| formula | symmetry | functional | width of hyperbolic range [eV] | mean interband ε2 from 800 to 2500 nm |
|---|---|---|---|---|
| BiPbPd2 | Cm | DFT (r2SCAN) | 0.00 | 59 |
| GaNiFe | P3m1 | DFT (r2SCAN) | 0.00 | 22 |
| AuPd4W | Pmmm | DFT (r2SCAN) | 0.00 | 46 |
| CuRuLa2 | Amm2 | DFT (r2SCAN) | 0.00 | 40 |
| Pt3LaCa2 | Cmmm | DFT (r2SCAN) | 0.00 | 17 |
| Ni5MnSi | P4/mmm | DFT (r2SCAN) | 0.00 | 31 |
| CoFeY | Imma | DFT (r2SCAN) | 0.00 | 37 |
| CaPd2Bi3 | Pmc21 | r²SCAN+rVV10 | 0.00 | 50 |
| SrPdSi2 | Cmcm | DFT (r2SCAN) | 0.00 | 22 |
| HfAg3Zn12 | P4/mmm | DFT (r2SCAN) | 0.00 | 59 |
| Au2Pd3B | Immm | DFT (r2SCAN) | 0.00 | 34 |
| In8IrCa2 | P4/mmm | DFT (r2SCAN) | 0.00 | 58 |
| AlInPd2Ba | P4/nmm | DFT (r2SCAN) | 0.00 | 36 |
| GaBaAs | C2/m | r²SCAN+rVV10 | 0.05 | 6.7 |
| ZnCuTi | P-6m2 | DFT (r2SCAN) | 0.00 | 44 |
| Ga3AgPd4La2 | P-4m2 | DFT (r2SCAN) | 0.00 | 37 |
| Pt4ScCa3 | P4/mmm | DFT (r2SCAN) | 0.00 | 43 |
| Co3FeY2 | P63/mmc | DFT (r2SCAN) | 0.00 | 42 |
| Hf4RhN2 | Cmcm | DFT (r2SCAN) | 0.00 | 32 |
| GaMg2Ba | Cmcm | DFT (r2SCAN) | 0.00 | 25 |
| PtRu5 | P-62m | DFT (r2SCAN) | 0.00 | 88 |
| Cu4Ba3Si2 | C2/m | DFT (r2SCAN) | 0.00 | 23 |
| LaAg3In2 | Cmmm | DFT (r2SCAN) | 0.00 | 29 |
| RhNbTa14 | Cmmm | DFT (r2SCAN) | 0.00 | 39 |
| Ca3CuAl4 | Pmmn | DFT (r2SCAN) | 0.23 | 28 |
| Ba2Pd7 | R-3m | DFT (r2SCAN) | 0.00 | 30 |
| SrCa8Ir2 | C2/m | DFT (r2SCAN) | 0.00 | 31 |
| YLaAsTe | R3m | r²SCAN+rVV10 | 0.06 | 5.1 |
| AcCu2Al | R-3m | DFT (r2SCAN) | 0.00 | 32 |
| Al2Zn3Sr3 | Cmcm | DFT (r2SCAN) | 0.00 | 32 |
| Ag6Zn5Ga | Cmmm | DFT (r2SCAN) | 0.00 | 14 |
| Zn4Ni3Sc2 | Fmmm | DFT (r2SCAN) | 0.00 | 48 |